Simulation summary

AlCo4Fe2Si (space group P4/mmm) / r2SCAN / energy of formation -0.42 eV/atom
Ba2Cu2S5Th (space group C2/m) / r²SCANh / calculated least direct gap 1.84 eV / density 5.48 g/cm³ / energy above competing phases -46 meV/atom
Co2RhW (space group P4/mmm) / PBEsol / density 13.81 g/cm³ / mean distance to the nearest neighbour 2.570 Å / lattice constant a 3.683 Å / lattice constant c 3.587 Å / mean distance from the W site to its 12 nearest neighbours 2.581 Å
AuPt3 (space group C2/c) / PBE / volume 16.2 Å³/atom
As3Ba2Li3Na (space group P-62m) / r²SCAN+rVV10, from the optical spectrum / plasma energy of the free electrons 1.95 eV
K2PdTe (space group Cmcm) / r²SCAN+rVV10 / lowest optical vibration 51 cm⁻¹ / highest vibration at Γ, with the longitudinal shift 196 cm⁻¹
CsO5PbTa (space group C2/m) / r2SCAN / density 7.19 g/cm³ / cohesive energy 5.30 eV/atom
Pb2HgS2I2 (space group C2/m) / r²SCAN+rVV10 / lowest optical vibration 31 cm⁻¹ / highest vibration at Γ, with the longitudinal shift 381 cm⁻¹
KMoF6 (space group P42/mcm) / PBE / largest atomic moment 0.51 μB / magnetisation 0.00 T / lead of parallel spins over the best other order -1 meV per magnetic atom
NiO2Sr (space group Cmcm) / r²SCAN+U / density 5.36 g/cm³ / energy above competing phases 128 meV/atom
Ba2CdO3 (space group Cmcm) / r²SCAN+rVV10 / energy of formation -2.24 eV/atom
LaLu3O14Zr4 (space group R-3m) / SevenNet-l3i5 (machine-learned potential) / bulk modulus 163 GPa
Rb4Fe10O17 (space group P1), transition: Curie / r²SCAN linear response, Monte Carlo / Curie temperature by linear response 923 K
CuF5Tl (space group C2/c) / r²SCAN+rVV10 / spin polarisation of a current along its best direction 0.0 % / largest altermagnetic splitting 0.00 eV / mean altermagnetic splitting 0.000 eV / lead of the best altermagnetic order over the best other -0.7 meV per magnetic atom
wurtzite ZnO (space group P63mc) / PBE / hole mass (harmonic mean over directions) 0.471 m_e; vs expt.: hole mass 0.59 m_e (wurtzite, single value)
GeIrLi2O6 (space group R3) / r2SCAN / calculated band gap 0.63 eV